First-principles data

Within PET-MAD-S 1.6 (machine-learned potential), SrTe (F-43m) is found to have a unit-cell volume (Z = 4) of 408.9 Å³.